DFT results

* P4mm BaTiO3(100) on Fm-3m PbS(110): r2SCAN+rVV10 with HSE06 band edges valence band offset (film relative to the substrate) -2.55 eV